Simulation summary

Q: What does DFT-r2SCAN give for BiScBa₃Sb₂ (C2/m, no. 12)?
A: The cell volume (Z = 4) is 1194 Å³.